Calculated properties

Cs2Te (space group P63/mmc) by r²SCAN -> net moment per formula unit 0.00 μB
K2NiF4-type Ca₂GeO₄ (space group I4/mmm, tetragonal) by r²SCAN -> net moment per formula unit 0.00 μB